Calculated properties

1. Sc₆AsTe₃Se₂ in C2/m, no. 12: r2SCAN stiffness matrix element C44 57.9 GPa, stiffness matrix element C55 58.1 GPa, stiffness matrix element C66 42.3 GPa, stiffness matrix element C15 -19.7 GPa, stiffness matrix element C25 19.2 GPa, stiffness matrix element C35 -0.2 GPa
2. Y₃Cu₂Ag in P4/mmm, no. 123: r2SCAN stiffness matrix element C11 118 GPa, stiffness matrix element C12 50.0 GPa, stiffness matrix element C13 53.4 GPa, stiffness matrix element C33 117 GPa, stiffness matrix element C44 36.0 GPa, stiffness matrix element C66 35.2 GPa
3. Co₉FeO₂₀ in P-1, no. 2: r²SCAN+U+rVV10 stiffness matrix element C11 317 GPa, stiffness matrix element C12 120 GPa, stiffness matrix element C13 22.5 GPa, stiffness matrix element C22 289 GPa, stiffness matrix element C23 21.1 GPa, stiffness matrix element C33 51.1 GPa
4. SrV₄O₉ in P4/n, no. 85: r²SCAN+U stiffness matrix element C16 -24.3 GPa
5. C₉H₆O₈Pb₂ in P-1, no. 2: r²SCAN+rVV10 stiffness matrix element C11 37.1 GPa, stiffness matrix element C12 23.0 GPa, stiffness matrix element C13 17.4 GPa, stiffness matrix element C22 64.9 GPa, stiffness matrix element C23 25.0 GPa, stiffness matrix element C33 73.5 GPa
6. Ca₅Ni₁₇Ge₈ in Amm2, no. 38: r2SCAN stiffness matrix element C11 239 GPa, stiffness matrix element C12 81.7 GPa, stiffness matrix element C13 77.9 GPa, stiffness matrix element C22 181 GPa, stiffness matrix element C23 98.2 GPa, stiffness matrix element C33 157 GPa
7. Ag₃BiTe₄ in Pmn2₁, no. 31: r²SCAN+rVV10 stiffness matrix element C11 52.1 GPa, stiffness matrix element C12 38.9 GPa, stiffness matrix element C13 31.5 GPa, stiffness matrix element C22 51.2 GPa, stiffness matrix element C23 32.8 GPa, stiffness matrix element C33 54.1 GPa
8. BaInAlF₆ in P3m1, no. 156: r2SCAN stiffness matrix element C11 90.4 GPa, stiffness matrix element C12 52.0 GPa, stiffness matrix element C13 30.2 GPa, stiffness matrix element C33 55.3 GPa, stiffness matrix element C44 19.5 GPa, stiffness matrix element C14 -1.5 GPa
9. ScHfGa₂ in Amm2, no. 38: r2SCAN stiffness matrix element C11 173 GPa, stiffness matrix element C12 91.9 GPa, stiffness matrix element C13 48.6 GPa, stiffness matrix element C22 160 GPa, stiffness matrix element C23 53.7 GPa, stiffness matrix element C33 243 GPa
10. ZrRhIrZn in F-43m: r2SCAN stiffness matrix element C11 278 GPa, stiffness matrix element C12 169 GPa, stiffness matrix element C44 100 GPa
11. CaZrIrO6 in P-31c: r2SCAN stiffness matrix element C11 230 GPa, stiffness matrix element C12 113 GPa, stiffness matrix element C13 68.5 GPa, stiffness matrix element C33 100 GPa, stiffness matrix element C44 48.3 GPa, stiffness matrix element C15 9.3 GPa
12. In₂Se₅ in Cc, no. 9: r²SCAN+rVV10 and r²SCAN stiffness matrix element C11 55.1 GPa, stiffness matrix element C12 12.6 GPa, stiffness matrix element C13 10.7 GPa, stiffness matrix element C22 36.9 GPa, stiffness matrix element C23 13.1 GPa, stiffness matrix element C33 30.5 GPa
13. BaTm₂ZnO₅ in Pnma, no. 62: r2SCAN stiffness matrix element C11 265 GPa, stiffness matrix element C12 75.0 GPa, stiffness matrix element C13 108 GPa, stiffness matrix element C22 327 GPa, stiffness matrix element C23 72.6 GPa, stiffness matrix element C33 231 GPa
14. monoclinic bismuth titanate: r2SCAN stiffness matrix element C11 128 GPa, stiffness matrix element C12 75.7 GPa, stiffness matrix element C13 48.1 GPa, stiffness matrix element C22 203 GPa, stiffness matrix element C23 15.7 GPa, stiffness matrix element C33 154 GPa
15. Ti4BTe2 in I4/m: r2SCAN stiffness matrix element C11 146 GPa, stiffness matrix element C12 39.3 GPa, stiffness matrix element C13 42.4 GPa, stiffness matrix element C33 195 GPa, stiffness matrix element C44 44.8 GPa, stiffness matrix element C66 53.6 GPa
16. double perovskite Y₂NiRuO₆: r²SCAN+U stiffness matrix element C46 0.1 GPa
17. La₂Mg₄CoRh in Amm2, no. 38: r2SCAN stiffness matrix element C11 73.9 GPa, stiffness matrix element C12 52.4 GPa, stiffness matrix element C13 26.6 GPa, stiffness matrix element C22 64.0 GPa, stiffness matrix element C23 44.1 GPa, stiffness matrix element C33 76.7 GPa
18. C7H6N4Zn in C2/c: r²SCAN+rVV10 stiffness matrix element C46 0.0 GPa
19. MgAu₅ in C2/m, no. 12: r2SCAN stiffness matrix element C11 159 GPa, stiffness matrix element C12 125 GPa, stiffness matrix element C13 117 GPa, stiffness matrix element C22 155 GPa, stiffness matrix element C23 129 GPa, stiffness matrix element C33 164 GPa
20. Ti₃SiCN in P-3m1, no. 164: r2SCAN stiffness matrix element C11 379 GPa, stiffness matrix element C12 97.7 GPa, stiffness matrix element C13 126 GPa, stiffness matrix element C33 395 GPa, stiffness matrix element C44 167 GPa, stiffness matrix element C14 1.5 GPa
21. Ca₂Pd₃Bi₂ in C2/m, no. 12: r2SCAN stiffness matrix element C44 24.4 GPa, stiffness matrix element C55 16.6 GPa, stiffness matrix element C66 15.9 GPa, stiffness matrix element C15 4.1 GPa, stiffness matrix element C25 -4.6 GPa, stiffness matrix element C35 8.6 GPa
22. MgPd₈ in I4/mmm, no. 139: r2SCAN stiffness matrix element C11 255 GPa, stiffness matrix element C12 97.7 GPa, stiffness matrix element C13 150 GPa, stiffness matrix element C33 206 GPa, stiffness matrix element C44 80.2 GPa, stiffness matrix element C66 29.0 GPa
23. Ag₂CuPS₄ in I-4, no. 82: r2SCAN stiffness matrix element C11 89.7 GPa, stiffness matrix element C12 63.4 GPa, stiffness matrix element C13 57.3 GPa, stiffness matrix element C33 73.6 GPa, stiffness matrix element C44 11.8 GPa, stiffness matrix element C66 22.8 GPa
24. ThPd in Pnma, no. 62: r2SCAN stiffness matrix element C11 121 GPa, stiffness matrix element C12 91.4 GPa, stiffness matrix element C13 91.4 GPa, stiffness matrix element C22 133 GPa, stiffness matrix element C23 103 GPa, stiffness matrix element C33 132 GPa
25. Ti₃Si in P4₂/n, no. 86: r2SCAN stiffness matrix element C16 -3.5 GPa
26. ordered LaIn₀.₅Al₀.₅O₃ in P2₁/c, no. 14: r2SCAN stiffness matrix element C44 97.1 GPa, stiffness matrix element C55 88.7 GPa, stiffness matrix element C66 77.9 GPa, stiffness matrix element C15 0.7 GPa, stiffness matrix element C25 11.3 GPa, stiffness matrix element C35 -14.1 GPa
27. Ca2Mg3Rh in R-3m: r2SCAN stiffness matrix element C11 74.8 GPa, stiffness matrix element C12 30.0 GPa, stiffness matrix element C13 29.6 GPa, stiffness matrix element C33 85.2 GPa, stiffness matrix element C44 27.8 GPa, stiffness matrix element C14 6.2 GPa
28. BaMoO₄ (barium molybdate) in I4₁/amd, no. 141: r2SCAN stiffness matrix element C11 100 GPa, stiffness matrix element C12 19.0 GPa, stiffness matrix element C13 34.8 GPa, stiffness matrix element C33 140 GPa, stiffness matrix element C44 15.0 GPa, stiffness matrix element C66 0.8 GPa
29. Ba2Sb in I4/mmm: r²SCAN+rVV10 stiffness matrix element C11 47.1 GPa, stiffness matrix element C12 8.7 GPa, stiffness matrix element C13 16.2 GPa, stiffness matrix element C33 69.1 GPa, stiffness matrix element C44 12.7 GPa, stiffness matrix element C66 19.9 GPa
30. Sr₃P in R-3m, no. 166: r²SCAN+rVV10 stiffness matrix element C11 37.2 GPa, stiffness matrix element C12 14.4 GPa, stiffness matrix element C13 4.9 GPa, stiffness matrix element C33 30.3 GPa, stiffness matrix element C44 3.1 GPa, stiffness matrix element C14 4.0 GPa
31. YFeB₂ in Pnma, no. 62: r2SCAN stiffness matrix element C11 273 GPa, stiffness matrix element C12 48.6 GPa, stiffness matrix element C13 67.5 GPa, stiffness matrix element C22 323 GPa, stiffness matrix element C23 80.6 GPa, stiffness matrix element C33 226 GPa
32. Nb₂Rh₅Al in Pbam, no. 55: r2SCAN stiffness matrix element C44 130 GPa, stiffness matrix element C55 132 GPa, stiffness matrix element C66 87.1 GPa